Calculated properties

Within r2SCAN+U, TlU$_2$O$_6$ in No. 74 is found to have a volume of the conventional unit cell of 707.8 Å³ and a number of formula units Z of 4.

V4GaS8 in F-43m was studied in CHGNet 0.3.0 (machine-learned potential), where its volume of the conventional unit cell equals 917.5 Å³ and its number of formula units Z equals 4.

TlSc(SeO$_4$)$_2$ in No. 12 was studied in r²SCAN, where its unit cell volume equals 401.5 Å³ and its number of atoms in the cell equals 24.

Within PBEsol, magnesium oxide (MgO) in No. 166 is found to have a conventional cell volume (hexagonal axes) of 451.4 Å³, a number of formula units Z of 24 and a volume per atom of 9.405 Å³.

NbTaC$_2$ in No. 166 was studied in PBEsol, where its cell volume V (hexagonal axes) equals 263.7 Å³ and its number of formula units Z equals 6.

AsNbO$_4$ in No. 2 was studied in r2SCAN+D3(BJ)-ATM, where its cell volume equals 165.5 Å³ and its number of atoms in the cell equals 12.

Ag in Im-3m was studied in PET-MAD-S 1.6 (machine-learned potential), where its conventional cell volume equals 35.10 Å³ and its number of atoms in the cell equals 2.

NbVO5 in P4/nmm was studied in r²SCAN, where its cell volume equals 187.5 Å³ and its number of formula units Z equals 2.